Simulation summary

compound	functional	result
W5Si3(100) covered by NbAs(001)	r2SCAN+rVV10	shortest interatomic distance across the interface 2.60 Å
Pm-3m ScAl3(110) on C2/m AlWO4(20-1)	r2SCAN+rVV10	shortest interatomic distance across the interface 1.86 Å; potential step due to the interface dipole -1.89 eV
Y2Ti2O7(100) covered by NdTe(100)	r2SCAN+rVV10	shortest interatomic distance across the interface 2.18 Å; potential step due to the interface dipole -1.73 eV
Bi2GeO5(100) covered by Ta4AlC3(0001)	r2SCAN+rVV10	shortest interatomic distance across the interface 2.04 Å; potential step due to the interface dipole -0.985 eV
Ga2AsP(100) [zincblende (110)] covered by TiAl(110)	r2SCAN+rVV10	shortest interatomic distance across the interface 2.43 Å; potential step due to the interface dipole -0.46 eV
Si(111) covered by Rb2Se(111)	r2SCAN+rVV10	shortest interatomic distance across the interface 2.31 Å
monoclinic BiVO4(010) covered by ZrB12(100)	r2SCAN+rVV10	shortest interatomic distance across the interface 1.45 Å; potential step due to the interface dipole -0.31 eV
Ag2BaSnS4(001) covered by FeNi(001)	r2SCAN+rVV10	shortest interatomic distance across the interface 2.14 Å; potential step due to the interface dipole -0.29 eV
Fm-3m KF(100) on P43212 SiO2(101), fit 2	r2SCAN+rVV10	shortest interatomic distance across the interface 1.60 Å
TiSi2(001) (Fddd) covered by NbAs(001)	r2SCAN+rVV10	shortest interatomic distance across the interface 2.50 Å
GaSb(110) covered by NdSe(100)	r2SCAN+rVV10	shortest interatomic distance across the interface 3.15 Å; potential step due to the interface dipole -2.15 eV
Pm-3n W(100) on P-31m CaSb2O6(10-12)	r2SCAN+rVV10	shortest interatomic distance across the interface 1.93 Å; potential step due to the interface dipole 0.622 eV
Sr2TiO4(001) covered by ScAs(100)	r2SCAN+rVV10	shortest interatomic distance across the interface 2.17 Å; potential step due to the interface dipole 2.84 eV
cubic CdSe(110) covered by Hf3AlN(001)	r2SCAN+rVV10	shortest interatomic distance across the interface 2.64 Å; potential step due to the interface dipole -0.926 eV
Sr3GeO(100) covered by AlB2-type YSi2(11-20)	r2SCAN+rVV10	shortest interatomic distance across the interface 2.91 Å; potential step due to the interface dipole 1.66 eV
CaSe(100) covered by Ir(100)	r2SCAN+rVV10	shortest interatomic distance across the interface 2.71 Å; potential step due to the interface dipole 2.67 eV